Simulation summary

Compound & Space group & Method & S$_{vib}$(50 K) [J/(mol K)] & S$_{vib}$(100 K) [J/(mol K)] & S$_{vib}$(200 K) [J/(mol K)] & S$_{vib}$(298 K) [J/(mol K)] & S$_{vib}$(600 K) [J/(mol K)] & S$_{vib}$(1000 K) [J/(mol K)] \\
\hline
ScGaTeO$_{6}$ & P$\bar{3}$1c & r²SCAN & 5.4 & 27.0 & 86.4 & 143.1 & 273.6 & 381.6 \\